1. AuBr (#138): PBE+D3(BJ) unit cell volume 217.7 Å³, number of atoms in the cell 8, volume per atom 27.21 Å³
2. Rb3LiPu2Se6 (C2/m): r2SCAN+rVV10 unit cell volume 727.2 Å³, number of formula units Z 2
3. Ru2Pt (#194): SevenNet-l3i5 (machine-learned potential) cell volume V (6 atoms) 86.97 Å³, volume per atom 14.49 Å³
4. Cu2Al3 (I4/mmm): PBEsol cell volume 137.9 Å³, number of formula units Z 2
5. KZr2Se4 (Pnma): r2SCAN+rVV10 cell volume (Z = 4) 695.8 Å³
6. Ag2HgGeSe4 (Pmn21): MACE-MPA-0 (machine-learned potential) volume of the unit cell 442.2 Å³, number of atoms in the cell 16, volume per atom 27.64 Å³
7. Au6InSn (#69): PBEsol cell volume (32 atoms) 599.9 Å³, volume per atom 18.75 Å³
8. Sn3Ge3N8 (#146): PET-OMat-S (machine-learned potential) unit cell volume (hexagonal axes) 570.2 Å³, number of formula units Z 3
9. V6PtGa (Pm-3): r2SCAN+SOC unit-cell volume (8 atoms) 108.3 Å³, volume per atom 13.54 Å³
10. Nb9Ru7 (#221): PBE unit cell volume 258.7 Å³, number of atoms in the cell 16
11. NbW5 (#164): PBEsol unit cell volume 95.62 Å³, number of formula units Z 1
12. LiNi3 (Pm-3m): HSE06 volume of the conventional unit cell 43.48 Å³, number of atoms in the cell 4
13. ScSbO3 (#33): r2SCAN unit cell volume (Z = 4) 264.8 Å³, volume per atom 13.24 Å³
14. Cd2SnSiN4 (#31): r2SCAN unit cell volume 217.4 Å³, number of atoms in the cell 16, volume per atom 13.59 Å³
15. SnCd3SeTe3 (#38): r2SCAN unit cell volume (16 atoms) 525.9 Å³
16. MgTiRhAl (#216): PBEsol unit cell volume 238.8 Å³, number of formula units Z 4